First-principles data

CdMgSe2 in #8
functional: MACE-MPA-0 (machine-learned potential)
atomic volume: 28.6 Å3/atom

K2Ag2ThS4 in C2/m
functional: SevenNet-l3i5 (machine-learned potential)
remark: without LO-TO splitting
highest-frequency Γ mode without LO–TO splitting: 266 1/cm

SiO2 in Ia-3
functional: r2SCAN meta-GGA
net spin moment: 0.00 μB per atom

Mo10MgAg6O33 in #1
functional: r2SCAN+U
distance to the convex hull: 50 meV atom⁻¹
ρ: 5.24 g cm⁻³